DFT results

At the r2SCAN level, the (112) surface of Ba2Pd3AgIn4 (P-4m2) (ending in PdIn over Ba2PdAgIn2) shows an E_surf of 0.73 J/m^2.
According to r2SCAN, NiCaAsN (P4/nmm, tetragonal) has a volume dependence of the magnetic moment, ∂ln m/∂ln V of 3.58 and a bulk modulus B of 110 GPa.